Crystal, Symmetry, Theory, C_abs/V of a small sphere in water (400–700 nm) [μm²/μm³], C_abs/V of a small sphere in water (700–1350 nm) [μm²/μm³]
tetragonal ScNiC, P42/mmc, r²SCAN, 18, 5.9
orthorhombic Ba3Ga2Ge3, Cmcm, r²SCAN, 11, 4.1
orthorhombic Ca2Pd2Bi, Immm, r²SCAN, 20, 6.5
monoclinic Zn3Ga, P21/m, r²SCAN, 5.5, 2.6
Cu5Au5In2, C2/m, r²SCAN, 24, 1.9
MgTa2Ir3, P4/mmm, r²SCAN, 11, 6.1
rhombohedral Ni3RhGa4, R3, r²SCAN, 15, 5.9
orthorhombic SrMgPdGa2, Imm2, r²SCAN, 21, 4.9